DFT results

Task: estimate the r2SCAN result for Ba<sub>2</sub>Mg<sub>3</sub>Sn<sub>4</sub> [C2/m].
Answer: E above hull 15 meV/atom, cohesive energy per atom 3.05 eV atom⁻¹, N(E<sub>F</sub>) 0.30 per eV per atom, band value of the electronic specific heat coefficient 6.48 mJ/(mol K²), density 4.95 g/cm3 and ΔE<sub>f</sub> with SOC -0.585 eV atom⁻¹

Q: What does r2SCAN give for V<sub>6</sub>CN<sub>3</sub> [R3]?
A: The E above hull is 46 meV/atom, the cohesive energy per atom is 6.02 eV atom⁻¹, the N(E<sub>F</sub>) is 0.43 per eV per atom, the band value of the electronic specific heat coefficient is 10.0 mJ/(mol K²) and the density is 6.08 g/cm3.

Q: What does r2SCAN+rVV10 give for Y<sub>3</sub>Bi<sub>2</sub>Sb [P-3m1]?
A: The E above hull is 1 meV/atom, the cohesive energy per atom is 4.71 eV atom⁻¹, the N(E<sub>F</sub>) is 0.12 per eV per atom, the band value of the electronic specific heat coefficient is 1.62 mJ/(mol K²), the density is 7.30 g/cm3 and the ΔE<sub>f</sub> with SOC is -1.218 eV atom⁻¹.

Task: estimate the r2SCAN result for Sc<sub>5</sub>Mg<sub>2</sub>Ni<sub>2</sub>Pd [P4/mbm].
Answer: E above hull 4 meV/atom, cohesive energy per atom 4.10 eV atom⁻¹, N(E<sub>F</sub>) 0.64 per eV per atom, band value of the electronic specific heat coefficient 15.0 mJ/(mol K²) and density 4.20 g/cm3

Task: estimate the r2SCAN result for Mo2C [P-3m1].
Answer: E above hull 66 meV/atom, cohesive energy per atom 6.36 eV atom⁻¹, N(E<sub>F</sub>) 0.45 per eV per atom, band value of the electronic specific heat coefficient 3.18 mJ/(mol K²) and density 9.04 g/cm3
When it is measured, the density is 9.06 g/cm³ (Mo2C type, hexagonal, x-ray). When Mo2C (alpha-Mo2C, orthorhombic, Pbcn) is measured, the Sommerfeld coefficient is 6.81 mJ/(mol K²) (polycrystal, nominal composition Mo0.65C0.35, calorimetry). When Mo2C (β, hexagonal, P63/mmc) is measured, the cohesive energy is 7.18 eV per atom (atomization energy from thermochemical data at 298 K).

Q: What does r2SCAN give for RuPdPt<sub>6</sub> [P4/mmm]?
A: The E above hull is 7 meV/atom, the cohesive energy per atom is 5.58 eV atom⁻¹, the N(E<sub>F</sub>) is 1.40 per eV per atom, the band value of the electronic specific heat coefficient is 26.48 mJ/(mol K²), the density is 18.95 g/cm3 and the ΔE<sub>f</sub> with SOC is -0.016 eV atom⁻¹.

Q: What does r2SCAN give for BaPt2Al2 [I4/mmm]?
A: The E above hull is 27 meV/atom, the cohesive energy per atom is 5.11 eV atom⁻¹, the N(E<sub>F</sub>) is 0.41 per eV per atom, the band value of the electronic specific heat coefficient is 4.80 mJ/(mol K²), the density is 8.90 g/cm3 and the ΔE<sub>f</sub> with SOC is -0.969 eV atom⁻¹.

Q: What does r2SCAN give for VCr<sub>3</sub>Ga<sub>2</sub>C<sub>2</sub> [P3m1]?
A: The E above hull is 24 meV/atom, the cohesive energy per atom is 4.72 eV atom⁻¹, the N(E<sub>F</sub>) is 0.58 per eV per atom, the band value of the electronic specific heat coefficient is 10.96 mJ/(mol K²) and the density is 6.70 g/cm3.

Task: estimate the r2SCAN+rVV10 result for CaLa<sub>5</sub>Se<sub>6</sub> [C2/m].
Answer: E above hull 23 meV/atom, cohesive energy per atom 5.56 eV atom⁻¹, N(E<sub>F</sub>) 0.49 per eV per atom, band value of the electronic specific heat coefficient 13.9 mJ/(mol K²) and density 6.04 g/cm3

Task: estimate the r2SCAN result for CaRhAu [Imma].
Answer: E above hull 21 meV/atom, cohesive energy per atom 4.23 eV atom⁻¹, N(E<sub>F</sub>) 0.69 per eV per atom, band value of the electronic specific heat coefficient 4.86 mJ/(mol K²), density 9.81 g/cm3 and ΔE<sub>f</sub> with SOC -0.604 eV atom⁻¹

Task: estimate the r2SCAN+rVV10 result for Pt2RhSe6 [C2/m].
Answer: E above hull 8 meV/atom, cohesive energy per atom 4.27 eV atom⁻¹, N(E<sub>F</sub>) 0.20 per eV per atom, band value of the electronic specific heat coefficient 4.23 mJ/(mol K²), density 8.87 g/cm3 and ΔE<sub>f</sub> with SOC -0.457 eV atom⁻¹

Q: What does r2SCAN give for BiMg<sub>2</sub>O<sub>4</sub> [C2/m]?
A: The E above hull is 120 meV/atom, the cohesive energy per atom is 4.49 eV atom⁻¹, the N(E<sub>F</sub>) is 0.18 per eV per atom, the band value of the electronic specific heat coefficient is 2.87 mJ/(mol K²), the density is 5.37 g/cm3 and the ΔE<sub>f</sub> with SOC is -1.982 eV atom⁻¹.

Q: What does r2SCAN give for LaRh<sub>2</sub>B [P6<sub>2</sub>22]?
A: The E above hull is 81 meV/atom, the cohesive energy per atom is 5.94 eV atom⁻¹, the N(E<sub>F</sub>) is 0.44 per eV per atom, the band value of the electronic specific heat coefficient is 4.16 mJ/(mol K²) and the density is 8.89 g/cm3.

Q: What does r2SCAN give for Ti<sub>3</sub>Mo<sub>2</sub>Co [P4/mmm]?
A: The E above hull is 72 meV/atom, the cohesive energy per atom is 5.15 eV atom⁻¹, the N(E<sub>F</sub>) is 1.00 per eV per atom, the band value of the electronic specific heat coefficient is 14.10 mJ/(mol K²) and the density is 7.31 g/cm3.

Q: What does r2SCAN give for Ca2Ir2Ge [C2/c]?
A: The E above hull is 0.0 meV/atom, the cohesive energy per atom is 5.17 eV atom⁻¹, the N(E<sub>F</sub>) is 0.18 per eV per atom, the band value of the electronic specific heat coefficient is 2.15 mJ/(mol K²), the density is 8.60 g/cm3 and the ΔE<sub>f</sub> with SOC is -0.693 eV atom⁻¹.

Task: estimate the r2SCAN+U result for SrCa<sub>7</sub>Mn<sub>6</sub>Ti<sub>2</sub>O<sub>22</sub> [P1].
Answer: E above hull 82 meV/atom, N(E<sub>F</sub>) 0.04 per eV per atom, band value of the electronic specific heat coefficient 3.8 mJ/(mol K²) and density 4.35 g/cm3

Q: What does r2SCAN give for Mg5Au2 [Ibam]?
A: The E above hull is 14 meV/atom, the cohesive energy per atom is 2.65 eV atom⁻¹, the N(E<sub>F</sub>) is 0.35 per eV per atom, the band value of the electronic specific heat coefficient is 5.74 mJ/(mol K²), the density is 6.29 g/cm3 and the ΔE<sub>f</sub> with SOC is -0.472 eV atom⁻¹.

Task: estimate the r2SCAN result for LaNi<sub>3</sub>B [Imma].
Answer: E above hull 0.0 meV/atom, cohesive energy per atom 5.25 eV atom⁻¹, N(E<sub>F</sub>) 0.52 per eV per atom, band value of the electronic specific heat coefficient 6.15 mJ/(mol K²) and density 7.55 g/cm3

Q: What does r2SCAN give for BaSrPt4 [F-43m]?
A: The E above hull is 16 meV/atom, the cohesive energy per atom is 5.31 eV atom⁻¹, the N(E<sub>F</sub>) is 0.63 per eV per atom, the band value of the electronic specific heat coefficient is 8.94 mJ/(mol K²), the density is 13.5 g/cm3 and the ΔE<sub>f</sub> with SOC is -0.846 eV atom⁻¹.

Task: estimate the r2SCAN result for Ba6Ga2Sb [Immm].
Answer: E above hull 60 meV/atom, cohesive energy per atom 2.81 eV atom⁻¹, N(E<sub>F</sub>) 0.42 per eV per atom, band value of the electronic specific heat coefficient 8.91 mJ/(mol K²) and density 4.61 g/cm3

Task: estimate the r2SCAN result for Y<sub>3</sub>Sc<sub>2</sub>Ru<sub>2</sub> [C2/m].
Answer: E above hull 82 meV/atom, cohesive energy per atom 5.02 eV atom⁻¹, N(E<sub>F</sub>) 0.76 per eV per atom, band value of the electronic specific heat coefficient 12.53 mJ/(mol K²) and density 5.54 g/cm3

Q: What does r2SCAN give for MgAg<sub>3</sub>Au [Cmcm]?
A: The E above hull is 32 meV/atom, the cohesive energy per atom is 2.96 eV atom⁻¹, the N(E<sub>F</sub>) is 0.26 per eV per atom, the band value of the electronic specific heat coefficient is 3.00 mJ/(mol K²), the density is 10.45 g/cm3 and the ΔE<sub>f</sub> with SOC is -0.214 eV atom⁻¹.

Task: estimate the r2SCAN result for Hf<sub>2</sub>Ni<sub>6</sub>Ge [P-3m1].
Answer: E above hull 96 meV/atom, cohesive energy per atom 5.38 eV atom⁻¹, N(E<sub>F</sub>) 0.61 per eV per atom, band value of the electronic specific heat coefficient 13.05 mJ/(mol K²), density 11.04 g/cm3 and ΔE<sub>f</sub> with SOC -0.435 eV atom⁻¹

Task: estimate the r2SCAN+rVV10 result for In<sub>2</sub>GaSnSe<sub>6</sub> [C2/c].
Answer: E above hull 102 meV/atom, cohesive energy per atom 3.33 eV atom⁻¹, N(E<sub>F</sub>) 0.17 per eV per atom, band value of the electronic specific heat coefficient 3.9 mJ/(mol K²), density 5.44 g/cm3 and ΔE<sub>f</sub> with SOC -0.525 eV atom⁻¹